DFT results

Pt₂Si (100)/VIr₃ (100) junction by r2SCAN+rVV10 -> interfacial work of separation 4.74 J/m², closest atomic contact across the interface 2.34 Å, V_CPD 0.141 eV
AgBi₂S₃F [P2₁/m] by r²SCAN -> C44 9.2 GPa, C55 22.5 GPa, C66 20.2 GPa, C15 -7.7 GPa, C25 -2.7 GPa, C35 0.8 GPa
Tl₃In₂I₅ [C2/m] by r2SCAN+rVV10 -> E_hull 37 meV atom⁻¹, cohesive energy 2.57 eV atom⁻¹, ρ_calc 5.90 g/cm^3, formation energy per atom including spin-orbit coupling -0.549 eV atom⁻¹
CsSnCl₃ [I4/mcm], fixed CsSnBr₃ cell by GGA-PBEsol (remark: without LO-TO splitting) -> ω_max(Γ) 201 cm^-1
CdIn₂Te₄ [I4/m] by HSE -> wavenumber of the lowest-lying optical phonon at the Brillouin zone centre (negative if imaginary) 45.76 cm^-1
NaPuCl₆ [P3̄1m] by r2SCAN+rVV10 -> hole effective mass in the ab plane 13 mₑ, hole effective mass along the c axis 9.4 mₑ
Sc₈IrGa₃ [P6₃mc] by r²SCAN -> reflectivity (450 nm) 46 %, reflectivity (550 nm) 53 %, reflectivity (633 nm) 52 %, reflectivity (650 nm) 52 %
TaSe₂ [R3m], layer: kind 1 of 2 by r2SCAN+rVV10 -> E_exf per unit area 24.4 meV/Å^2, layer exfoliation energy (ΔE_exf) 85 meV atom⁻¹, monolayer DOS at E_F 0.57 per eV per atom, monolayer WF 4.78 eV, layer thickness between outermost atomic planes 3.26 Å
Bi₃TiNbO₉ [I4mm] by r2SCAN shifted to the HSE06 gap+SOC -> refractive index in the long-wavelength limit 2.50, high-frequency dielectric constant 6.23, refractive index at 589 nm 2.62, optical birefringence (λ → ∞) 0.130, optical anisotropy Δn (589 nm) 0.159, Abbe value 17
BaCuP2 [Cmcm] by r²SCAN -> interband contribution to ε_2 at 0.5 eV 27, interband contribution to ε_2 at 0.75 eV 22, interband contribution to ε_2 at 1 eV 14, interband contribution to ε_2 at 1.25 eV 7.9, interband contribution to ε_2 at 1.5 eV 5.9, interband contribution to ε_2 at 2 eV 6.1
La₂Pt₂O₅ [P4₂/m] by r²SCAN -> Bader volume averaged over La sites 17.4 Å^3, Bader volume averaged over Pt sites 17.9 Å^3, Bader volume averaged over O sites 11.4 Å^3
orthorhombic perovskite SrZrO₃ [Pnma], r²SCAN-relaxed geometry by r2SCAN with its own U and V -> calculated bandgap 5.26 eV
CaF₂ [Fm3̄m], La-for-Ca substitution next to a Ca vacancy by HSE (remark: the host may rearrange around La_Ca–v_Ca(+2); a lower state of La_Ca–v_Ca(+2) may be missing; the host may rearrange around La_Ca–v_Ca(+1)) -> transition level ε(2+/+) measured from the VBM 0.65 eV, transition level ε(2+/+) measured down from the CBM 8.81 eV
GaNbVO6 [P42nm] by r2SCAN+U -> splitting between the top valence band and the next same-spin band 0.00 eV
La₂O₂Te [P6₃/mmc], calculated at 300 K by r²SCAN -> phonon thermal conductivity 7.2 W/(m·K), isotopically pure lattice thermal conductivity 7.3 W/(m·K), lattice thermal conductivity κ_L for 100 nm grains 4.6 W/(m·K), lattice heat diffusivity 4.4 mm²/s, volumetric heat capacity at constant volume 1.66 MJ/(m³ K), heat-capacity-weighted anharmonic phonon linewidth as a percentage of frequency 2.3
LaHf₂F₁₁ [Ibam] by r²SCAN -> r.m.s. amplitude of vibration of fluorine parallel to the a axis at 298 K 0.121 Å, square root of the b-axis mean-square displacement of F at 298 K 0.136 Å, rms displacement of F along c at 298 K 0.160 Å
TiPt6Pd [P4/mmm], -1% biaxial strain in the (001) plane by HSE -> calculated bandgap 0.00 eV
Sr₂CaP₄ [Fdd2] by r2SCAN+rVV10 -> E_hull 14 meV atom⁻¹, cohesive energy 4.05 eV atom⁻¹, ρ_calc 3.27 g/cm^3
Lu3ScIn2F14 [Imm2] by SevenNet-0 (machine-learned potential) -> maximum zone-centre phonon frequency ω_max of the modelled cell 555.4 cm^-1, mixing enthalpy with respect to Cmmm Sc₂InF₇ and Cmmm Lu₂InF₇ 0.703 meV atom⁻¹
Ba₃SrGe₂S₈ [Pm], fixed Ba₃SrGe₂Se₈ cell by GGA-PBEsol -> wavenumber of the lowest-lying optical phonon at the Brillouin zone centre (negative if imaginary) -53.45 cm^-1, mean high-frequency relative permittivity 4.774, static refractive index n(0) averaged over directions 2.185
ThSi2-type YSi₂, biaxially strained by +1% in the (110) plane, cell otherwise fixed by LDA -> density of states within about 0.2 eV of the Fermi energy 0.389 states/eV per atom, total energy per atom referenced to zero strain 2.503 meV atom⁻¹, average in-plane stress (σ_xx + σ_yy)/2 (tensile > 0) 2.219 GPa
HfCo₂Pd [P4/mmm] by r²SCAN -> DOS at the Fermi level (SOC included) 0.50 per eV per atom
RbFeF₄ [P4/mmm] by r2SCAN+U -> magnetic moment 0.00 Bohr magnetons per atom
Na2AlGaS4 [I-42m] by WC -> c33 137.6 GPa, c44 15.06 GPa, Poisson's ratio (Hill) 0.281, polycrystalline P-wave velocity 4.658 km s⁻¹, isotropic aggregate V_S 2.570 km s⁻¹, Debye temperature from elastic constants 316.2 K
RbMg₂PuCl₈ [P1̄] by r2SCAN+rVV10 -> site-projected magnetic moment of Pu 4.70 μB
Ca2SnSe3 [Immm] by r2SCAN+rVV10 shifted to the HSE06 gap -> refractive index n_a at 589 nm 3.00, refractive index for 589 nm light polarised parallel to the b-axis 3.58, refractive index along the c axis at 589 nm 3.02
La₂InAlO₆ [P2₁/c] by r²SCAN -> modulus of rigidity (G) 82.0 GPa, elastic modulus (E) 212 GPa, lateral contraction ratio ν 0.30, ρ_calc 6.85 g/cm^3, bulk modulus −V(∂P/∂V) 172 GPa, universal anisotropic index 0.15
BaSrCaFeO6 [F-43m], neutral H interstitial, 30-atom cell by r²SCAN -> density of states within about 0.4 eV of the Fermi energy 0.284 states/eV per atom, spin polarization around the Fermi energy -80.41 %, net magnetic moment of the simulation cell (spin only) 11 μB, highest spin moment of any atom 2.417 μB
Ba₂InRhO₆ [Fm3̄m] by r²SCAN -> electronic DOS at the Fermi energy 0.41 per eV per atom
F-43m CdTe(110) on Fm-3m Na2O(111), fit 3 by r2SCAN+rVV10 with HSE06 band edges -> VBO (CdTe relative to Na₂O) -0.571 eV, CBO (CdTe relative to Na₂O) -2.87 eV
I4mm BaSrTi2O6(100) [perovskite (110)] on Pna21 CdP2(100) by r2SCAN+rVV10 with HSE06 band edges -> VBO (BaSrTi₂O₆ relative to CdP₂) -1.63 eV, CBO (BaSrTi₂O₆ relative to CdP₂) -0.44 eV
Hf2Co2Sn [P4/mbm] by r2SCAN+SOC -> orbital moment μ_L of Co for spins parallel to the c axis 0.062 μB, local orbital moment on Co for spin quantisation along the a axis 0.076 μB